Calculated properties

Within DFT (PBEsol), K2LiAs (Cmcm) is found to have an energy of formation of -0.4 eV/atom.
HfTi2Pt4P4 (#121) was studied in DFT (PBEsol) (remark: doubtful), where its mean electronic relative permittivity equals 18.29, its mean lattice thermal conductivity at 300 K equals 6.269 W/(m K), its lattice thermal conductivity across the c axis at 300 K equals 6.586 W/(m K), its lattice thermal conductivity along the c axis at 300 K equals 5.634 W/(m K), its mean lattice thermal conductivity at 300 K with a single isotope of each element equals 6.290 W/(m K) and its long-wavelength refractive index (mean over directions) equals 4.277.
Within r²SCAN+rVV10, Rb3Sc2Cl9 (#167) is found to have a rms displacement along one axis at 298 K (Rb) of 0.182 Å, a rms displacement along one axis at 298 K (Sc) of 0.132 Å and a rms displacement along one axis at 298 K (Cl) of 0.162 Å.
Zr2AgAuZn2 (P-6m2) (at 2.5 GPa) was studied in HISS, where its lowest optical phonon at the zone centre (negative if imaginary) equals 87.79 cm⁻¹.
RbRhS2 (#160) was studied in PET-OMAD-S (machine-learned potential), where its shear modulus (Hill average) equals 35.20 GPa, its Young's modulus (Hill average) equals 90.44 GPa, its elastic constant C11 equals 130.4 GPa, its elastic constant C12 equals 53.27 GPa, its elastic constant C13 equals 40.97 GPa and its elastic constant C33 equals 105.0 GPa.
Within DFT (r2SCAN), MgCd4Te5 (#119) (biaxially strained by -3% in the (001) plane, cell otherwise fixed) is found to have a theoretical band gap of 1.6 eV.
Within r²SCAN+rVV10, the Sr3Ti2O7(001) [I4/mmm]/InSb(110) [F-43m] interface is found to have a work of separation of 0.430 J/m², a shortest distance across of 2.09 Å and an interface dipole of -1.91 eV.
Within hybrid DFT (HSE06), the (001) surface of Cd2Ge2AsP3 (C2) (ending in half a plane of As over Cd, from the bulk band edges) is found to have a surface ionization energy of 4.9 eV.